First-principles data

We ran r2SCAN+rVV10 on the chromium rhodium telluride Cr3RhTe8 (No. 166) and found that its unit cell volume (hexagonal axes, 36 atoms) is 944.3 Å³.
When Ni5GaAs (P4/mmm) is calculated with HISS, the unit cell volume is 81.66 Å³, the number of formula units Z is 1 and the volume per atom is 11.66 Å³.
When chalcopyrite MgSiP2 is calculated with DFT (r2SCAN), the unit-cell volume is 332.8 Å³, the number of formula units Z is 4 and the volume per atom is 20.80 Å³.
We ran DFT (r2SCAN) on Mn16Ge3SbTe8 (No. 8) and found that its unit-cell volume (56 atoms) is 1421 Å³.